First-principles data

1. trigonal Rh4IrPt7 (No. 164): r²SCAN unit cell volume 176.3 Å³, number of formula units Z 1, volume per atom 14.69 Å³
2. Sc6Ru5Zn (Immm): r²SCAN unit cell volume (Z = 2) 397.2 Å³, volume per atom 16.55 Å³
3. orthorhombic EuSb2Nb2O9 (No. 36): PBE+U unit cell volume (Z = 4) 822.6 Å³, volume per atom 14.69 Å³
4. AuScSSe (P3m1): PBE+D3(BJ) unit cell volume (Z = 1) 94.23 Å³
5. CsRb3Pd2H8 (P-4): mBEEF unit cell volume 321.1 Å³, number of formula units Z 1
6. cubic HfPd3 (No. 221): HSE unit cell volume (4 atoms) 63.16 Å³, volume per atom 15.79 Å³
7. tetragonal CsNaOsO4 (No. 82): GGA-PBEsol unit cell volume 322.2 Å³, number of atoms in the cell 14, volume per atom 23.02 Å³
8. cubic La3CSb (No. 221): r²SCAN-L unit cell volume (5 atoms) 138.8 Å³
9. tetragonal Ba2ZrHfO6 (No. 123): GGA-PBE unit cell volume 149.3 Å³, number of formula units Z 1
10. B1 YSb: MACE-MPA-0 (machine-learned potential) unit cell volume 240.6 Å³, number of formula units Z 4, volume per atom 30.07 Å³
11. orthorhombic Ti2Au2InGa3 (No. 69): PET-MAD-S 1.6 (machine-learned potential) unit cell volume (32 atoms) 536.1 Å³, volume per atom 16.75 Å³
12. trigonal Hf2N2Se (No. 164): PET-OMat-S (machine-learned potential) unit cell volume 75.58 Å³, number of formula units Z 1